DFT results

PbSrTi2O6 in Amm2 by MACE-MPA-0 (machine-learned potential) -> cell volume V 253.9 Å³, number of atoms in the cell 20